DFT results

cubic Mg4B6O13 (I-43m) / DFT (r2SCAN) / volume of the unit cell 417.7 Å³ / number of atoms in the cell 46
monoclinic FeCoB (Cm) / DFT-PBEsol / volume of the unit cell 204.7 Å³ / number of formula units Z 8 / volume per atom 8.531 Å³
trigonal In2Se (P-3m1) / hybrid DFT (HSE06) / volume of the unit cell (Z = 1) 84.50 Å³
Zn5Al (P63/mmc) / DFT-PBEsol / volume of the unit cell 173.8 Å³ / number of formula units Z 2
elpasolite Cs2NaCeBr6 / DFT (r2SCAN) / volume of the unit cell 1538 Å³ / number of formula units Z 4
triclinic Lu2RuO6 (P-1) / DFT (r2SCAN) / volume of the unit cell (Z = 2) 218.7 Å³
tetragonal K2Zn6O7 (P4_2/mnm) / DFT-PBEsol / volume of the unit cell 389.4 Å³ / number of atoms in the cell 30 / volume per atom 12.98 Å³
CsCl-type CsBr / r2SCAN+rVV10 / volume of the unit cell (Z = 1) 77.34 Å³
monoclinic Sr2PbO4 (P2_1/m) / DFT (r2SCAN) / volume of the unit cell (14 atoms) 262.4 Å³
gamma-TiAl (P4/mmm) / MEAM (force field) / volume of the unit cell (2 atoms) 33.10 Å³
monoclinic Sc2Pt2Sn (C2/c) / DFT (r2SCAN) / volume of the unit cell 384.6 Å³ / number of formula units Z 4 / volume per atom 19.23 Å³
tetragonal MgTi2W (P4/mmm) / HISS / volume of the unit cell (4 atoms) 70.76 Å³ / volume per atom 17.69 Å³